| crystal | space group | functional | result |
|---|---|---|---|
| CsBr3Cl2 | P6_3/mmc | r²SCAN+rVV10 | conventional cell volume 421.3 Å³; number of formula units Z 2 |
| GeSiCSn | P3m1 | PET-OMat-S (machine-learned potential) | conventional cell volume 147.0 Å³; number of formula units Z 2 |
| BaRhAgIn2 | I4mm | PBEsol | conventional cell volume (Z = 2) 244.6 Å³; volume per atom 24.46 Å³ |
| ScRhAu2 | P4/mmm | SCAN | conventional cell volume (4 atoms) 64.66 Å³ |
| c-Si | - | SevenNet-0 (machine-learned potential) | conventional cell volume (8 atoms) 163.1 Å³; volume per atom 20.38 Å³ |
| CdSO4 | I-4 | MACE-MPA-0 (machine-learned potential) | conventional cell volume 227.7 Å³; number of formula units Z 2 |
| YHOS | P2_1/m | SevenNet-l3i5 (machine-learned potential) | conventional cell volume (8 atoms) 126.9 Å³ |
| CsCl-type HfRu | - | revPBE | conventional cell volume 34.77 Å³; number of atoms in the cell 2 |
| BeZnTe2 | Pmn21 | r2SCAN | conventional cell volume 203.9 Å³; number of atoms in the cell 8; volume per atom 25.49 Å³ |
| Ag2HgBr2I2 | P1 | HSE03+SOC | conventional cell volume 256.7 Å³; number of formula units Z 1; volume per atom 36.66 Å³ |
| Nb2TiSiC4 | P3m1 | OFR2 | conventional cell volume 102.9 Å³; number of atoms in the cell 8 |
| CuRhTe2 | P-3m1 | r2SCAN | conventional cell volume 81.60 Å³; number of atoms in the cell 4 |
| TeMoO6 | P4mm | PW91 | conventional cell volume 110.8 Å³; number of formula units Z 1; volume per atom 13.84 Å³ |
| La8Te4SeS3 | R-3m | r²SCAN+rVV10 | conventional cell volume (hexagonal axes, 48 atoms) 1427 Å³; volume per atom 29.72 Å³ |
| Hf | P6/mmm | r2SCAN | conventional cell volume (3 atoms) 66.18 Å³ |
| Na3UCl7 | P6_3mc | r²SCAN+rVV10 | conventional cell volume (Z = 2) 543.0 Å³; volume per atom 24.68 Å³ |
| Li2LaYS4 | I-4m2 | WC | conventional cell volume 347.1 Å³; number of atoms in the cell 16 |
| Mo2NbVSe8 | Pmm2 | r²SCAN+D3(BJ) | conventional cell volume 249.1 Å³; number of atoms in the cell 12; volume per atom 20.76 Å³ |
| SnMoSe4 | Cm | rVV10 | conventional cell volume 293.8 Å³; number of atoms in the cell 12 |
| RhCo3Zn4 | P4/mmm | PET-OMat-S (machine-learned potential) | conventional cell volume 100.2 Å³; number of atoms in the cell 8 |
| TiNbSnC | P-3m1 | r²SCAN+rVV10 | conventional cell volume 122.2 Å³; number of formula units Z 2; volume per atom 15.28 Å³ |
| C40 CrSi2 | - | r2SCAN | conventional cell volume (9 atoms) 104.3 Å³; volume per atom 11.59 Å³ |
| Zr2CSb | P6_3/mmc | CHGNet 0.3.0 (machine-learned potential) | conventional cell volume (Z = 2) 146.7 Å³; volume per atom 18.34 Å³ |
| TaPt3 | P21/m | optB86b-vdW | conventional cell volume (Z = 4) 250.4 Å³ |
| NbMn2Ni9 | P4/mmm | r2SCAN | conventional cell volume 138.0 Å³; number of formula units Z 1 |
| B7N5P2 | I-4m2 | PBEsol | conventional cell volume (28 atoms) 205.1 Å³ |
| HgCd4S5 | R3m | r2SCAN | conventional cell volume (hexagonal axes) 763.8 Å³; number of formula units Z 3; volume per atom 25.46 Å³ |
| ZrO2 | P42/nmc | RPBE | conventional cell volume 71.19 Å³; number of formula units Z 2 |
| pseudobrookite Fe2TiO5 | - | r²SCAN+U | conventional cell volume (32 atoms) 366.7 Å³ |
| ZnSnSCl2 | Cmcm | r²SCAN+rVV10 | conventional cell volume (Z = 4) 446.8 Å³ |
| Sr2Zn3 | Cmcm | r2SCAN | conventional cell volume 553.8 Å³; number of atoms in the cell 20 |
| CoIr | P63/mmc | r2SCAN | conventional cell volume (Z = 2) 51.72 Å³; volume per atom 12.93 Å³ |